| crystal | space group | system | method | result | experimental value |
|---|---|---|---|---|---|
| trigonal Rh<sub>3</sub>CuSb<sub>2</sub> | P-3m1, #164 | - | r2SCAN+rVV10 | mass density 10.90 g/cm^3; cohesion energy 4.77 eV/atom; density of states at the Fermi level 0.683 per eV per atom | - |
| tetragonal KAlTe<sub>2</sub> | I-42d, #122 | - | r²SCAN | mass density 3.67 g/cm^3; formation energy ΔE<sub>cp</sub> relative to the most competing phases 38 meV per atom; cohesion energy 3.18 eV/atom | - |
| orthorhombic HfIrSi | Pnma, #62 | non-spin-polarized | r²SCAN | mass density 14.07 g/cm^3; cohesion energy 7.21 eV/atom; density of states at the Fermi level 0.58 per eV per atom | - |
| orthorhombic Bi<sub>2</sub>MoO<sub>5</sub>Br<sub>2</sub> | Amm2, #38 | - | optB86b-vdW | mass density 6.25 g/cm^3; formation energy ΔE<sub>cp</sub> relative to the most competing phases 97 meV per atom | - |
| monoclinic Hf<sub>2</sub>SbS<sub>5</sub>Br | Pc, #7 | - | GGA-PBE | mass density 3.66 g/cm^3; formation energy ΔE<sub>cp</sub> relative to the most competing phases 36 meV per atom; cohesion energy 4.74 eV/atom | - |
| rhombohedral Ca<sub>7</sub>Fe<sub>2</sub>O<sub>10</sub> | R-3m, #166 | - | r2SCAN+U+rVV10 | mass density 3.66 g/cm^3; formation energy ΔE<sub>cp</sub> relative to the most competing phases 35 meV per atom | - |
| hexagonal HfCrGe | P-62m, #189 | - | GGA-PBE | mass density 10.29 g/cm^3; formation energy ΔE<sub>cp</sub> relative to the most competing phases 22 meV per atom; cohesion energy 5.18 eV/atom; density of states at the Fermi level 0.43 per eV per atom | - |
| Tl2I3Br | Cmcm | - | r2SCAN+rVV10 | mass density 5.83 g/cm^3; cohesion energy 2.27 eV/atom | - |
| trigonal KLi<sub>2</sub>ZrP<sub>2</sub> | P-3m1, #164 | - | r2SCAN+rVV10 | mass density 2.50 g/cm^3; formation energy ΔE<sub>cp</sub> relative to the most competing phases 141 meV per atom; cohesion energy 3.70 eV/atom; density of states at the Fermi level 0.32 per eV per atom | - |
| orthorhombic CeOs<sub>2</sub>B<sub>2</sub> | Fddd, #70 | - | GGA-PBE | mass density 12.01 g/cm^3; formation energy ΔE<sub>cp</sub> relative to the most competing phases -31 meV per atom; cohesion energy 7.20 eV/atom; density of states at the Fermi level 0.71 per eV per atom | - |
| orthorhombic YMnPt | Pnma, #62 | non-spin-polarized | r²SCAN | mass density 10.02 g/cm^3; cohesion energy 4.67 eV/atom; density of states at the Fermi level 1.061 per eV per atom | - |
| Sr2FeOsO6 | Fm-3m | - | r2SCAN+U | mass density 7.02 g/cm^3 | - |
| trigonal Sc<sub>3</sub>Mg<sub>2</sub>In | P-3m1, #164 | - | r²SCAN | mass density 3.65 g/cm^3; formation energy ΔE<sub>cp</sub> relative to the most competing phases 7 meV per atom; cohesion energy 3.23 eV/atom; density of states at the Fermi level 0.88 per eV per atom | - |
| rhombohedral Li<sub>4</sub>Pb<sub>2</sub>Si<sub>3</sub>O<sub>12</sub> | R-3c, #167 | - | r²SCAN | mass density 4.69 g/cm^3; formation energy ΔE<sub>cp</sub> relative to the most competing phases 122 meV per atom; cohesion energy 5.01 eV/atom | - |
| orthorhombic LuCoAl | Pnma, #62 | - | r²SCAN | mass density 8.68 g/cm^3; formation energy ΔE<sub>cp</sub> relative to the most competing phases 13 meV per atom; cohesion energy 4.62 eV/atom; density of states at the Fermi level 0.55 per eV per atom | - |
| CeCo2P4 | I4/mmm | - | r²SCAN | mass density 5.63 g/cm^3; formation energy ΔE<sub>cp</sub> relative to the most competing phases 115 meV per atom; cohesion energy 4.62 eV/atom; density of states at the Fermi level 0.49 per eV per atom | - |
| orthorhombic Ba<sub>2</sub>VO<sub>2</sub>(PO<sub>4</sub>) | Cmcm, #63 | - | r2SCAN+U | mass density 5.08 g/cm^3; formation energy ΔE<sub>cp</sub> relative to the most competing phases 175 meV per atom | - |
| D023 HfAl3 | I4/mmm | - | GGA-PBEsol | mass density 6.43 g/cm^3; density of states at the Fermi level 0.29 per eV per atom | density 6.31 g/cm³ (X-ray) |
| hexagonal LaNiAsH<sub>2</sub> | P-6m2, #187 | - | r²SCAN | mass density 6.83 g/cm^3; formation energy ΔE<sub>cp</sub> relative to the most competing phases 20 meV per atom; cohesion energy 4.01 eV/atom; density of states at the Fermi level 0.14 per eV per atom | - |
| Na2ThF6 | P321 | - | r2SCAN+rVV10 | mass density 5.66 g/cm^3; formation energy ΔE<sub>cp</sub> relative to the most competing phases -36 meV per atom; cohesion energy 5.43 eV/atom | - |
| LiVIr2 | Fm-3m | - | r²SCAN | mass density 14.44 g/cm^3; formation energy ΔE<sub>cp</sub> relative to the most competing phases -85 meV per atom; cohesion energy 5.68 eV/atom; density of states at the Fermi level 0.10 per eV per atom | - |
| tetragonal Lu<sub>2</sub>TaIr<sub>5</sub>Si<sub>2</sub> | P4/mbm, #127 | - | GGA-PBE | mass density 15.72 g/cm^3; formation energy ΔE<sub>cp</sub> relative to the most competing phases 43 meV per atom; cohesion energy 7.11 eV/atom; density of states at the Fermi level 0.32 per eV per atom | - |
| GdInI | P-3m1 | - | r2SCAN+rVV10 | mass density 6.64 g/cm^3; formation energy ΔE<sub>cp</sub> relative to the most competing phases 31 meV per atom; cohesion energy 3.82 eV/atom | - |
| orthorhombic Cu<sub>9</sub>O<sub>8</sub> | Pmmm, #47 | - | r²SCAN | mass density 6.27 g/cm^3; formation energy ΔE<sub>cp</sub> relative to the most competing phases 37 meV per atom; cohesion energy 4.09 eV/atom | - |
| K5Ag3O4 | Fmm2 | - | r²SCAN | mass density 3.46 g/cm^3; cohesion energy 2.98 eV/atom | - |
| orthorhombic Y<sub>4</sub>O<sub>4</sub>S<sub>3</sub> | Amm2, #38 | - | r²SCAN | mass density 4.61 g/cm^3; formation energy ΔE<sub>cp</sub> relative to the most competing phases 27 meV per atom; cohesion energy 6.51 eV/atom | - |
| orthorhombic Mg<sub>3</sub>Ti<sub>2</sub>B<sub>10</sub> | Cmmm, #65 | - | r²SCAN | mass density 3.39 g/cm^3; formation energy ΔE<sub>cp</sub> relative to the most competing phases 49 meV per atom; cohesion energy 5.60 eV/atom; density of states at the Fermi level 0.23 per eV per atom | - |
| tetragonal Li<sub>2</sub>MnTeSe | P4<sub>2</sub>mc, #105 | - | r²SCAN | mass density 3.90 g/cm^3; formation energy ΔE<sub>cp</sub> relative to the most competing phases 70 meV per atom; cohesion energy 3.26 eV/atom | - |
| Ba4AlSi3 | Cm | - | r²SCAN | mass density 4.12 g/cm^3; cohesion energy 3.68 eV/atom; density of states at the Fermi level 0.369 per eV per atom | - |
| CsSbTeO6 | Imma | - | GGA-PBEsol | mass density 5.89 g/cm^3 | - |
| orthorhombic RbLaNb<sub>2</sub>O<sub>7</sub> | Ima2, #46 | - | GGA-PBEsol | mass density 5.27 g/cm^3 | - |
| monoclinic Y<sub>3</sub>SbSe<sub>6</sub> | C2/m, #12 | - | r2SCAN+rVV10 | mass density 4.94 g/cm^3; formation energy ΔE<sub>cp</sub> relative to the most competing phases 54 meV per atom; cohesion energy 4.87 eV/atom | - |